Q: What does r2SCAN+rVV10 give for P63/mmc NiAs(10-10) on P-3c1 Mg4Nb2O9(0001)?
A: The shortest distance across is 2.75 Å and the interface dipole is 0.14 eV.

Task: estimate the r2SCAN+rVV10 result for Pm-3m Ca3BiN(110) with a R3m GeTe(11-20) overlayer.
Answer: shortest distance across 2.95 Å

Q: What does r2SCAN+rVV10 give for I-43d Bi4Ge3O12(100) with a P-6m2 MoP(10-10) overlayer?
A: The shortest distance across is 1.65 Å and the interface dipole is 0.25 eV.

Q: What does r2SCAN+rVV10 give for Cmc21 Mg2PN3(100) with a P3221 SiO2(10-10) overlayer?
A: The shortest distance across is 1.73 Å.

Q: What does r2SCAN+rVV10 give for I-42d CaGeN2(110) with a P-3m1 Sb2Te(0001) overlayer?
A: The shortest distance across is 2.04 Å and the interface dipole is 1.23 eV.

Task: estimate the r2SCAN+rVV10 result for I-42m Cu2CdGeSe4(001) with a P63/mmc MnAs(10-10) overlayer.
Answer: shortest distance across 2.38 Å and interface dipole 0.01 eV

Task: estimate the r2SCAN+rVV10 result for Fm-3m Li2S(111) with a P63/mmc Ti3SiC2(0001) overlayer.
Answer: shortest distance across 2.55 Å

Q: What does r2SCAN+rVV10 give for Fm-3m KH(110) with a P41212 Ti5Si4(001) overlayer?
A: The shortest distance across is 1.90 Å and the interface dipole is 2.64 eV.

Q: What does r2SCAN+rVV10 give for P63/mmc Cr2AlC(0001) on I4/mmm BaO2(001)?
A: The shortest distance across is 1.84 Å and the interface dipole is -0.316 eV.

Q: What does r2SCAN+rVV10 give for Fm-3m NaBr(100) with a Pm-3m FeRh(100) overlayer?
A: The shortest distance across is 2.88 Å and the interface dipole is 1.53 eV.

Q: What does r2SCAN+rVV10 give for I4/mcm RbN3(001) with a Pm-3m ThTe(100) overlayer?
A: The shortest distance across is 2.28 Å and the interface dipole is 0.78 eV.

Task: estimate the r2SCAN+rVV10 result for Ia-3 Dy2O3(110) with a P63/mmc Ti2AlN(0001) overlayer.
Answer: shortest distance across 1.96 Å and interface dipole 3.26 eV

Q: What does r2SCAN+rVV10 give for I213 Hg3S2Cl2(100) with a Pm-3m TaIr3(100) overlayer?
A: The shortest distance across is 2.35 Å and the interface dipole is 0.11 eV.

Q: What does r2SCAN+rVV10 give for F-43m CuI(110) with a Fm-3m Ag(100) overlayer?
A: The shortest distance across is 2.63 Å and the interface dipole is -0.191 eV.

Q: What does r2SCAN+rVV10 give for P31c Si3N4(10-10) with a P63/mmc Tc(0001) overlayer?
A: The shortest distance across is 1.99 Å and the interface dipole is -1.35 eV.

Task: estimate the r2SCAN+rVV10 result for P21/c Ag2SiS3(001) with a P-6m2 NbN(10-10) overlayer.
Answer: shortest distance across 2.29 Å and interface dipole -0.08 eV